First-principles data

## La2PdZn2 (space group #12)
r²SCAN results
ε2 at 3 eV excluding the intraband (Drude) term: 8.8
ε2 at 5 eV excluding the intraband (Drude) term: 5.4

## NaSr3TaS6 (space group #167)
r²SCAN results
absolute value of the nuclear quadrupole coupling constant of strontium: 28.1 MHz
highest-frequency Sr NQR line: 4.66 MHz
Vzz at the Ta nucleus: -1.00 ×10²¹ V/m²
quadrupole asymmetry parameter for tantalum: 0.00
absolute value of the nuclear quadrupole coupling constant of tantalum: 76.5 MHz
highest-frequency Ta NQR line: 16.4 MHz

## KAg2YCl6 (space group #148), on the lattice of KAg2BiCl6
r²SCAN0 results
calculated electronic band gap: 5.8 eV

## GdAcO3 (space group #62)
r²SCAN results
total magnetic moment per atom: 0.0 μB/atom

## YZnAl2 (space group #63)
r²SCAN results
density of electronic states at εF: 0.33 per eV per atom

## PtPd9Zn2 (space group P4/mmm), neutral Pt-on-Zn antisite, 48-atom cell, from the pure elements
GGA-PBEsol results
E_form: 1.1 eV

## PbO (space group I41/a)
HSE results
total magnetic moment per atom: 0.0 μB/atom

## YSc2Mg (space group I4/mmm)
r²SCAN results
unscreened plasma frequency: 2.28 eV
r.m.s. Fermi speed: 2.58 ×10⁵ m/s
product of electrical resistivity ρ and carrier mean free path λ: 27.4 ×10⁻¹⁶ Ω m²
min. plasma freq.: 1.17 eV
maximum Drude plasma frequency: 2.66 eV
electrical resistivity times electron mean free path (ρ·λ) for transport along the best axis: 21.1 ×10⁻¹⁶ Ω m²